## zinc-blende BeTe(110) on monoclinic Ag$_2$SiS$_3$(001)
r2SCAN+rVV10 with HSE06 band edges results
valence offset (film less substrate): 0.321 eV
conduction offset (film less substrate): 0.197 eV